Simulation summary

- tungsten rhenium carbide (W₂Re₁₀C₇) [P6₃/mmc]: DFT (r2SCAN) bulk modulus 420 GPa
- Ba2PdAu3Al4 [P-4m2]: DFT (r2SCAN) bulk modulus 70 GPa
- silver niobium fluoride (AgNb₂F₁₂) [P-1]: r2SCAN+rVV10 bulk modulus 21 GPa
- intermetallic La₃Ni₂Ga₃ [C2/m]: DFT (r2SCAN) bulk modulus 65 GPa
- Ca5SSe4 [Immm]: PET-OMAD-S (machine-learned potential) bulk modulus 51 GPa
- cubic Laves phase ZrFe₂: vdW-DF3-opt2 bulk modulus 166 GPa; vs experimental value: bulk modulus 148.2 GPa
- Nb4Mo [I4/m]: PET-OMAD-S (machine-learned potential) bulk modulus 167 GPa
- PbBiO(PO₄) [P-1]: DFT (r2SCAN) bulk modulus 45 GPa
- InGa₃Se₄I₄ [P1]: HSE06+D3(BJ) bulk modulus 18 GPa
- MnAlGeO₅ [Pnnm]: r2SCAN+U bulk modulus 126 GPa
- CoCN₂ [P6₃/mmc]: DFT (PBEsol) bulk modulus 191 GPa
- calcium germanide (Ca₂Ge) [Fm-3m]: DFT (r2SCAN) bulk modulus 38 GPa